r²SCAN run on HoErO2Se [P21/m] finished: average Bader volume of Ho = 14.3 Å^3, average Bader volume of Er = 14.0 Å^3, average Bader volume of O = 13.0 Å^3, average Bader volume of Se = 35.7 Å^3
r2SCAN+U+rVV10 run on Tl3MnCl5 [I4/mcm] finished: average Bader volume of Tl = 29.2 Å^3, average Bader volume of Mn = 13.3 Å^3, average Bader volume of Cl = 29.7 Å^3
r²SCAN run on Ca2Rh6B [Fm-3m] finished: average Bader volume of Ca = 10.9 Å^3, average Bader volume of Rh = 17.8 Å^3, average Bader volume of B = 6.4 Å^3
r2SCAN+U run on K2Cu3(SeO3)4 [P-1] finished: average Bader volume of K = 19.3 Å^3, average Bader volume of Cu = 10.1 Å^3, average Bader volume of Se = 15.0 Å^3, average Bader volume of O = 14.9 Å^3